Calculated properties

r²SCAN+rVV10 gives monoclinic barium cerium bromide Ba2CeBr8 in C2/m a distance to the convex hull of 108 meV per atom, an atomization energy per atom of 3.96 eV per atom and a mass density of 4.03 g/cc.

r²SCAN+rVV10 predicts that triclinic ThSe4Br6 in P-1 has a distance to the convex hull of 18 meV per atom, an atomization energy per atom of 3.28 eV per atom, a mass density of 4.72 g/cc and a ΔH_f (incl. SOC) of -0.915 eV per atom.

r²SCAN+U+rVV10 gives trigonal rubidium copper manganese chloride RbCuMn2Cl8 in P-3 a distance to the convex hull of 89 meV per atom and a mass density of 3.08 g/cc.

r²SCAN+rVV10 gives tetragonal BaZrSeS2 in P4/mmm a distance to the convex hull of 59 meV per atom, an atomization energy per atom of 5.45 eV per atom and a mass density of 4.68 g/cc.

r²SCAN+rVV10 gives CsNpS2 in P63/mmc a distance to the convex hull of 0.0 meV per atom, an atomization energy per atom of 4.89 eV per atom, a mass density of 5.93 g/cc and a ΔH_f (incl. SOC) of -1.883 eV per atom.

r²SCAN+rVV10 predicts that monoclinic C17H15BrOS in P2_1 has a distance to the convex hull of 167 meV per atom, an atomization energy per atom of 5.02 eV per atom and a mass density of 1.65 g/cc.

Measurements on K3MnO4 (phase not stated) find a density of 2.78 g/cm³. r²SCAN+U gives tetragonal potassium manganese oxide K3MnO4 in I-42m a distance to the convex hull of 67 meV per atom and a mass density of 2.68 g/cc.

r²SCAN predicts that Rb2ZrSi3O9 in P63/m has a distance to the convex hull of 0.0 meV per atom, an atomization energy per atom of 6.19 eV per atom and a mass density of 3.67 g/cc.

r²SCAN+rVV10 gives C13H17NO3 in P-1 a distance to the convex hull of 108 meV per atom, an atomization energy per atom of 4.80 eV per atom and a mass density of 1.37 g/cc.

r²SCAN gives monoclinic Hg6Ge2O7 in C2/m a distance to the convex hull of 0.0 meV per atom, an atomization energy per atom of 2.95 eV per atom, a mass density of 8.92 g/cc and a ΔH_f (incl. SOC) of -0.917 eV per atom.

r²SCAN+rVV10 predicts that NbOBr3 in P-421m has a distance to the convex hull of 0.0 meV per atom, an atomization energy per atom of 4.38 eV per atom and a mass density of 4.45 g/cc.

In the lab, Er2SiO5 (C2/c) shows a density of 6.8 g/cm³. r²SCAN gives B-type Er2SiO5 (remark: 4f levels left out) a distance to the convex hull of 0.0 meV per atom and a mass density of 7.08 g/cc.

r²SCAN+rVV10 gives Cd2ICl3 in C2/m a distance to the convex hull of 17 meV per atom, an atomization energy per atom of 2.57 eV per atom, a mass density of 4.50 g/cc and a ΔH_f (incl. SOC) of -1.227 eV per atom.

r²SCAN predicts that cubic barium americium tin oxide Ba2AmSnO6 in Fm-3m has a distance to the convex hull of 0.0 meV per atom, an atomization energy per atom of 5.44 eV per atom, a mass density of 7.84 g/cc and a ΔH_f (incl. SOC) of -2.813 eV per atom.

When KMnCl3 (tetragonal perovskite) is measured, the density is 2.67 g/cm³ (flotation in toluene). r²SCAN+U gives KMnCl3 in Pnma a distance to the convex hull of 0.0 meV per atom and a mass density of 2.70 g/cc.

Experiment gives CaH4P2O8 (P-1) a density of 2.58 g/cm³ (triclinic). r²SCAN predicts that triclinic CaH4P2O8 in P-1 has a distance to the convex hull of 0.0 meV per atom, an atomization energy per atom of 4.81 eV per atom and a mass density of 2.59 g/cc.

r²SCAN gives trigonal Li2NiP2S6 in P312 a distance to the convex hull of 7 meV per atom, an atomization energy per atom of 3.68 eV per atom and a mass density of 2.63 g/cc.

r²SCAN predicts that monoclinic sodium titanium selenide Na2TiSe3 in C2/m has a distance to the convex hull of 0.0 meV per atom, an atomization energy per atom of 3.75 eV per atom and a mass density of 4.08 g/cc.

r²SCAN+rVV10 gives Cs3Ga2As3 in P21/m a distance to the convex hull of 4 meV per atom, an atomization energy per atom of 2.82 eV per atom and a mass density of 4.97 g/cc.

r²SCAN predicts that rhombohedral scandium indium sulfide Sc3InS6 in R3 has a distance to the convex hull of 45 meV per atom, an atomization energy per atom of 5.02 eV per atom and a mass density of 3.42 g/cc.

r²SCAN+rVV10 gives triclinic RbPuGe2Cl8 in P-1 a distance to the convex hull of 83 meV per atom, an atomization energy per atom of 3.58 eV per atom, a mass density of 3.46 g/cc and a ΔH_f (incl. SOC) of -1.638 eV per atom.

r²SCAN+U predicts that Na2NiTeO6 in P-31c has a distance to the convex hull of 10 meV per atom, a mass density of 4.71 g/cc and a ΔH_f (incl. SOC) of -1.411 eV per atom.

r²SCAN+U gives monoclinic copper cadmium neptunium oxide CuCd2NpO6 in C2/m a distance to the convex hull of 24 meV per atom, a mass density of 7.85 g/cc and a ΔH_f (incl. SOC) of -1.978 eV per atom.

r²SCAN gives orthorhombic strontium vanadium oxide SrV3O9 in C222_1 a distance to the convex hull of 127 meV per atom, an atomization energy per atom of 5.68 eV per atom and a mass density of 2.89 g/cc.